Computed values

praseodymium tribromide [P63/m]
functional: r2SCAN+rVV10
cell volume (Z = 2): 242.4 Å³

Ti2TaMoAl12 [P4/mmm]
functional: DFT-PBEsol
cell volume: 245.4 Å³
number of formula units Z: 1

silicon sesquitelluride [P-31m]
functional: r2SCAN+rVV10
cell volume (Z = 2): 282.9 Å³

HfLuN2 [R-3m]
functional: DFT-r2SCAN
cell volume (hexagonal axes): 147.4 Å³
number of formula units Z: 3
volume per atom: 12.28 Å³